Within r²SCAN, Au6 Ba1 Ca5 [P2/m, no. 10] is found to have an average volume of barium atoms by Bader partitioning of 25.3 Å³, an average volume of calcium atoms by Bader partitioning of 14.1 Å³ and an average volume of gold atoms by Bader partitioning of 33.7 Å³. AgNiF6 [P21/c] (at 600 K) was studied in r2SCAN+U, where its ω at 50% κ_ph accumulation equals 62 cm-1 and its ω at 90% κ_ph accumulation equals 151 cm-1. HfBeB [P-6m2] was studied in r²SCAN, where its width of the energy range where the principal components of Re ε differ in sign equals 0.00 eV and its mean ε2 over 800–2500 nm (interband only, no Drude term) equals 14. Au10 Ca1 In1 [Pmmm, no. 47] was studied in r²SCAN, where its real dielectric function ε_1(633 nm) equals -9.1 and its imaginary part of the relative permittivity at 633 nm equals 13.